Simulation summary

r²SCAN predicts that Hf2AuSb3 in P-4m2, No. 115 has a compression modulus of 107 GPa.